First-principles data

We ran NEVPT2 on scandium molybdate (space group Pbcn) and found that its energy of Cr³⁺'s ⁴T2 band is 1.906 eV and its energy of Cr³⁺'s ⁴T1(F) band is 2.90 eV.